First-principles data

r2SCAN+rVV10 run on La8Sb3AsTe4 (space group R-3m) finished: L* value = 61, a* = -2, CIE 1976 b* coordinate = -3, CIELAB chroma C* = 3
r2SCAN+D4 run on Zn4S2SeTe (space group P-4m2), substitutional As on the S site, 1 in 8 finished: ΔE_sub = 2.28 eV
r2SCAN + spin-orbit coupling run on IrTaSi (space group Pnma) (remark: The undoped crystal's own electrons and holes change the coefficient by 10 μV/K or more up to 10²¹ per cm³ at 300 K, up to 10²¹ at 600 K and up to 10²¹ at 900 K, and the second set's often at heavier doping and lower temperature too. Those values, of which some even have their sign reversed, hang on the overlap, and on giving electrons and holes the same relaxation time. HSE06 gives these bands no gap) finished: intrinsic Seebeck coefficient at 300 K with DOS scattering = -3 μV/K, intrinsic Seebeck coefficient at 600 K with DOS scattering = -8 μV/K, intrinsic Seebeck coefficient at 900 K with DOS scattering = -9 μV/K
PBEsol run on Zn3HgS3Se (space group R3m) finished: elastic stiffness c13 = 45.81 GPa, elastic stiffness c33 = 128.8 GPa, elastic stiffness c44 = 23.32 GPa, ν (Hill average) = 0.330, longitudinal wave velocity of the polycrystalline aggregate = 4.340 km s⁻¹, speed of sound (shear waves, polycrystal) = 2.185 km s⁻¹